PBE gives HfZrO4 in Cmmm a unit cell volume (12 atoms) of 154.7 Å³.
PBEsol predicts that Y2TeS in R3m has a cell volume V (hexagonal axes, 12 atoms) of 287.5 Å³.